Computed values

Li3Au3Zn2 (Immm) was studied in r²SCAN, where its avg. Bader vol. (Li) equals 3.3 Å^3, its avg. Bader vol. (Au) equals 26.4 Å^3 and its avg. Bader vol. (Zn) equals 14.6 Å^3.
Al2SiS (I-42d, #122) was studied in r²SCAN + spin-orbit coupling, where its intrinsic Seebeck coefficient at 900 K equals -406 μV/K.
Within r²SCAN with HSE06 band edges, an O self-interstitial in YVO4 (yttrium orthovanadate) (I41/amd, #141) (defect formation energy minimized over growth conditions) is found to have a formation energy in the +2 charge state with the Fermi level at the valence band maximum of 1.37 eV, a formation energy in the +1 charge state with the Fermi level at the valence band maximum of 1.41 eV, a formation energy in the 0 charge state with the Fermi level at the valence band maximum of 2.48 eV, a formation energy in the -1 charge state with the Fermi level at the valence band maximum of 5.88 eV and a formation energy in the -2 charge state with the Fermi level at the valence band maximum of 9.03 eV.
Y5Mg4Au (P4/mmm) was studied in r²SCAN, where its 11 component of the elastic stiffness tensor in Voigt notation equals 75.1 GPa, its 12 component of the elastic stiffness tensor in Voigt notation equals 40.5 GPa, its 13 component of the elastic stiffness tensor in Voigt notation equals 41.2 GPa, its 33 component of the elastic stiffness tensor in Voigt notation equals 60.2 GPa, its 44 component of the elastic stiffness tensor in Voigt notation equals 40.9 GPa and its 66 component of the elastic stiffness tensor in Voigt notation equals 40.7 GPa.
In the lab, Fe (Im-3m) shows a resistivity of 10.1 μΩ cm (α, 293 K). bcc iron was studied in GGA-PBEsol, where its electron-phonon resistivity at 300 K equals 5.9 μΩ cm.
Within PET-OMat-S (machine-learned potential), Ni2ZrSi2 (I4/mmm, #139) (-1.5% isotropic strain within the (110) plane) is found to have a softest optical mode frequency at q = 0 (negative if unstable) of 155.3 cm⁻¹.
Ag2NaSbS4 (I-42m, #121) was studied in r²SCAN+rVV10, where its magnitude of e²qQ/h at the S site equals 29.7 MHz and its frequency of the uppermost S NQR line equals 15.2 MHz.
Within r²SCAN, LaCuOS (lanthanum copper oxysulfide) (P4/nmm, #129) is found to have a bulk modulus of 90 GPa.
Within vdW-DF3-opt1, Ir2Si (Fm-3m, #225) is found to have a bulk modulus of 265 GPa.
MgCa23Ge4O32 (Cmmm, #65) was studied in HSE, where its net spin moment equals 0.00 μB per atom.
VCsOBr4 (C2, #5) was studied in r²SCAN+rVV10, where its conduction-band effective mass equals 4.30 mₑ.
ZnKSb (P63/mmc, #194) was studied in r²SCAN+rVV10, where its constant-volume specific heat capacity at 298 K equals 0.320 J g⁻¹ K⁻¹.
non-crystalline 88HfO2–12MgO (mol%) was studied in r²SCAN (remark: a learned potential made the glass), where its zero-frequency dielectric constant equals 18.320.
Within r²SCAN, Sn5Pd2La4 (C2/m, #12) is found to have a 11 component of the elastic stiffness tensor in Voigt notation of 103 GPa, a 12 component of the elastic stiffness tensor in Voigt notation of 39.2 GPa, a 13 component of the elastic stiffness tensor in Voigt notation of 45.7 GPa, a 22 component of the elastic stiffness tensor in Voigt notation of 112 GPa, a 23 component of the elastic stiffness tensor in Voigt notation of 59.7 GPa and a 33 component of the elastic stiffness tensor in Voigt notation of 111 GPa.
Within r²SCAN, CaZn2Al6 (P4/mmm) is found to have a bulk modulus of 76 GPa.
Within r²SCAN, ZnIrHf (Cmcm, #63) is found to have an average Hf Bader charge of 1.77 e, an average Ir Bader charge of -1.91 e and an average Zn Bader charge of 0.14 e.
Within MS0, NdOAt (P4/nmm, #129) is found to have a net spin moment of 1.00 μB per atom.
Within r²SCAN, UMnNa2Se4 (P2/m, #10) is found to have a conduction-band effective mass of 4.10 mₑ.
Au3Eu (Cmcm, #63) was studied in r²SCAN, where its formation enthalpy equals -0.68 eV atom⁻¹.
Within HSE06 + spin-orbit coupling, conduction electrons in PdP2O6 (Pmna, #53) (remark: The electrons are so heavy that they may hop rather than move in bands, which the calculation assumes) is found to have a 600 K Seebeck coefficient when doped to 1e+18 carriers per cubic centimeter of -784 μV/K, a 600 K Seebeck coefficient when doped to 1e+19 carriers per cubic centimeter of -586 μV/K, a 600 K Seebeck coefficient when doped to 1e+20 carriers per cubic centimeter of -387 μV/K and a 600 K Seebeck coefficient when doped to 1e+21 carriers per cubic centimeter of -189 μV/K.
BiB2O4F (P32) was studied in r²SCAN, where its energy above the convex hull equals 0.0 meV per atom, its cohesive energy Ec equals 5.73 eV atom⁻¹, its density ρ equals 6.17 g/cm3 and its formation enthalpy with spin-orbit coupling equals -2.305 eV atom⁻¹.
Within r²SCAN shifted to the HSE06 gap, ordered CuIn0.5Al0.5Se1.5S0.5 (P1, #1) is found to have a calculated E_onset − Eg of 0.06 eV, a direct absorption onset at α = 10 μm⁻¹ of 2.69 eV, an α_dir(589 nm) of 4.9 per μm and a theoretical maximum power conversion efficiency of a 0.5 μm thick solar cell from direct absorption of 28.4 %.
Within r²SCAN+rVV10, the Ba2OTe(001) (P4/nmm)/MoTe2(0001) (P63/mmc) interface is found to have an ideal work of separation of 0.33 J/m², a minimum interfacial distance of 3.73 angstrom and a dipole-induced potential shift at the interface of -0.43 eV.
A Mg substitutional on Al adjacent to a S substitutional on N in AlN (aluminum nitride) was studied in HSE, where its net magnetic moment of the defect with charge +1 equals 1 μB and its net magnetic moment of the defect with charge 0 equals 0 μB.